Calculated properties

With r²SCAN, we obtain for La3YPt8 [R3m] a principal component of the electric field gradient at the yttrium site of 0.37 ×10²¹ V/m² and an EFG asymmetry parameter η at the Y site of 0.00.
Calculations on ScCuY2Te5 [Cmc21] with r²SCAN+rVV10 yield a principal component of the electric field gradient at the copper site of 3.45 ×10²¹ V/m², an EFG asymmetry parameter η at the Cu site of 0.01, a Cu quadrupolar coupling constant CQ (absolute value) of 18.4 MHz, a frequency of the uppermost Cu NQR line of 9.18 MHz, a principal component of the electric field gradient at the scandium site of -1.38 ×10²¹ V/m² and an EFG asymmetry parameter η at the Sc site of 0.29.
Calculations on Ca3CuAu3 [C2/m] with r²SCAN yield a principal component of the electric field gradient at the copper site of 2.78 ×10²¹ V/m², an EFG asymmetry parameter η at the Cu site of 0.10, a Cu quadrupolar coupling constant CQ (absolute value) of 14.8 MHz and a frequency of the uppermost Cu NQR line of 7.40 MHz.
With r²SCAN+rVV10, we obtain for C16H14Cl2CuN4S2 [P21/c] a principal component of the electric field gradient at the copper site of -1.97 ×10²¹ V/m², an EFG asymmetry parameter η at the Cu site of 0.66, a Cu quadrupolar coupling constant CQ (absolute value) of 10.5 MHz, a frequency of the uppermost Cu NQR line of 5.62 MHz, a principal component of the electric field gradient at the sulfur site of -21.1 ×10²¹ V/m² and an EFG asymmetry parameter η at the S site of 0.85.
With r²SCAN+rVV10, we obtain for PuCl2F2 [Cmmm] a principal component of the electric field gradient at the chlorine site of -7.39 ×10²¹ V/m², an EFG asymmetry parameter η at the Cl site of 0.47, a Cl quadrupolar coupling constant CQ (absolute value) of 14.6 MHz, a frequency of the uppermost Cl NQR line of 7.56 MHz, a principal component of the electric field gradient at the fluorine site of 3.86 ×10²¹ V/m² and an EFG asymmetry parameter η at the F site of 0.60.
Calculations on Ni12ZnSi3 [P4/mmm] with r²SCAN yield a principal component of the electric field gradient at the zinc site of 0.50 ×10²¹ V/m², an EFG asymmetry parameter η at the Zn site of 0.00, a Zn quadrupolar coupling constant CQ (absolute value) of 1.47 MHz and a frequency of the uppermost Zn NQR line of 0.440 MHz.
With r²SCAN+rVV10, we obtain for LaAtBr [Cmcm] a principal component of the electric field gradient at the lanthanum site of 5.57 ×10²¹ V/m², an EFG asymmetry parameter η at the La site of 0.11, a La quadrupolar coupling constant CQ (absolute value) of 27.7 MHz, a frequency of the uppermost La NQR line of 5.94 MHz, a principal component of the electric field gradient at the astatine site of 2.05 ×10²¹ V/m² and an EFG asymmetry parameter η at the At site of 0.09.
Calculations on TmRuB2 [Pnma] with r²SCAN yield a principal component of the electric field gradient at the ruthenium site of 6.35 ×10²¹ V/m², an EFG asymmetry parameter η at the Ru site of 0.79, a Ru quadrupolar coupling constant CQ (absolute value) of 70.6 MHz, a frequency of the uppermost Ru NQR line of 19.3 MHz, a principal component of the electric field gradient at the boron site of 0.35 ×10²¹ V/m² and an EFG asymmetry parameter η at the B site of 0.71.
With r²SCAN+rVV10, we obtain for FeBaP [P4/nmm] a principal component of the electric field gradient at the phosphorus site of 0.50 ×10²¹ V/m² and an EFG asymmetry parameter η at the P site of 0.76.
Calculations on Sr5AgZn2 [I4/mcm] with r²SCAN yield a principal component of the electric field gradient at the silver site of -4.59 ×10²¹ V/m², an EFG asymmetry parameter η at the Ag site of 0.00, a principal component of the electric field gradient at the zinc site of 2.14 ×10²¹ V/m², an EFG asymmetry parameter η at the Zn site of 0.67, a Zn quadrupolar coupling constant CQ (absolute value) of 6.31 MHz and a frequency of the uppermost Zn NQR line of 1.76 MHz.
With r²SCAN, we obtain for In4Ag9Ba [I4/mcm] a principal component of the electric field gradient at the barium site of 0.20 ×10²¹ V/m², an EFG asymmetry parameter η at the Ba site of 0.00, a Ba quadrupolar coupling constant CQ (absolute value) of 1.14 MHz, a frequency of the uppermost Ba NQR line of 0.568 MHz, a principal component of the electric field gradient at the indium site of -5.21 ×10²¹ V/m² and an EFG asymmetry parameter η at the In site of 0.14.
With r²SCAN, we obtain for LiAgRhF5 [C2/c] a principal component of the electric field gradient at the rhodium site of 5.04 ×10²¹ V/m² and an EFG asymmetry parameter η at the Rh site of 0.55.
Calculations on FeMoAs [Pnma] with r²SCAN yield a principal component of the electric field gradient at the arsenic site of -1.68 ×10²¹ V/m², an EFG asymmetry parameter η at the As site of 0.40, an As quadrupolar coupling constant CQ (absolute value) of 12.6 MHz and a frequency of the uppermost As NQR line of 6.48 MHz.
Calculations on La6Te3SeS2 [C2/m] with r²SCAN+rVV10 yield a principal component of the electric field gradient at the selenium site of -0.61 ×10²¹ V/m², an EFG asymmetry parameter η at the Se site of 0.43, a principal component of the electric field gradient at the sulfur site of 0.10 ×10²¹ V/m², an EFG asymmetry parameter η at the S site of 0.81, a S quadrupolar coupling constant CQ (absolute value) of 0.165 MHz and a frequency of the uppermost S NQR line of 0.091 MHz.
With r²SCAN, we obtain for AlY3 [Pm-3m] a principal component of the electric field gradient at the yttrium site of 3.40 ×10²¹ V/m², an EFG asymmetry parameter η at the Y site of 0.00 and a principal component of the electric field gradient at the aluminum site of 0.00 ×10²¹ V/m².
With r²SCAN, we obtain for BeCd2O3 [Cmc21] a principal component of the electric field gradient at the cadmium site of 5.22 ×10²¹ V/m², an EFG asymmetry parameter η at the Cd site of 0.90, a principal component of the electric field gradient at the beryllium site of -0.05 ×10²¹ V/m², an EFG asymmetry parameter η at the Be site of 0.31, a Be quadrupolar coupling constant CQ (absolute value) of 0.064 MHz and a frequency of the uppermost Be NQR line of 0.033 MHz.
Calculations on Ti5SiSb2 [I4/mcm] with r²SCAN yield a principal component of the electric field gradient at the silicon site of 3.67 ×10²¹ V/m², an EFG asymmetry parameter η at the Si site of 0.00, a principal component of the electric field gradient at the antimony site of 12.6 ×10²¹ V/m², an EFG asymmetry parameter η at the Sb site of 0.88, a Sb quadrupolar coupling constant CQ (absolute value) of 165 MHz and a frequency of the uppermost Sb NQR line of 44.6 MHz.
With r²SCAN, we obtain for Sn5Ga2Ca4 [P2/m] a principal component of the electric field gradient at the gallium site of -4.59 ×10²¹ V/m², an EFG asymmetry parameter η at the Ga site of 0.35, a Ga quadrupolar coupling constant CQ (absolute value) of 19.0 MHz and a frequency of the uppermost Ga NQR line of 9.67 MHz.
With r²SCAN+rVV10, we obtain for Zn2AgKCl6 [C2/c] a principal component of the electric field gradient at the zinc site of 2.79 ×10²¹ V/m², an EFG asymmetry parameter η at the Zn site of 0.89, a Zn quadrupolar coupling constant CQ (absolute value) of 8.22 MHz and a frequency of the uppermost Zn NQR line of 2.21 MHz.
With r²SCAN, we obtain for TiHf2ScP4 [P2/m] a principal component of the electric field gradient at the scandium site of -0.26 ×10²¹ V/m², an EFG asymmetry parameter η at the Sc site of 0.63, a Sc quadrupolar coupling constant CQ (absolute value) of 1.39 MHz, a frequency of the uppermost Sc NQR line of 0.285 MHz, a principal component of the electric field gradient at the titanium site of -0.81 ×10²¹ V/m² and an EFG asymmetry parameter η at the Ti site of 0.01.
With r²SCAN, we obtain for FeZr4 [I4/m] a principal component of the electric field gradient at the zirconium site of 3.02 ×10²¹ V/m², an EFG asymmetry parameter η at the Zr site of 0.53, a Zr quadrupolar coupling constant CQ (absolute value) of 12.9 MHz, a frequency of the uppermost Zr NQR line of 3.68 MHz, a principal component of the electric field gradient at the iron site of 0.39 ×10²¹ V/m² and an EFG asymmetry parameter η at the Fe site of 0.00.
With r²SCAN+rVV10, we obtain for AgICl2 [C2/m] a principal component of the electric field gradient at the silver site of 3.90 ×10²¹ V/m², an EFG asymmetry parameter η at the Ag site of 0.60, a principal component of the electric field gradient at the iodine site of 191 ×10²¹ V/m², an EFG asymmetry parameter η at the I site of 0.02, an I quadrupolar coupling constant CQ (absolute value) of 3169 MHz and a frequency of the uppermost I NQR line of 951 MHz.
Calculations on PbV2O6 (lead metavanadate) [C2/m] with r²SCAN+rVV10 yield a principal component of the electric field gradient at the lead site of 7.56 ×10²¹ V/m² and an EFG asymmetry parameter η at the Pb site of 0.17.
With r²SCAN, we obtain for InZnAg2 [P4mm] a principal component of the electric field gradient at the zinc site of -2.30 ×10²¹ V/m², an EFG asymmetry parameter η at the Zn site of 0.00, a Zn quadrupolar coupling constant CQ (absolute value) of 6.79 MHz, a frequency of the uppermost Zn NQR line of 2.04 MHz, a principal component of the electric field gradient at the indium site of -8.82 ×10²¹ V/m² and an EFG asymmetry parameter η at the In site of 0.00.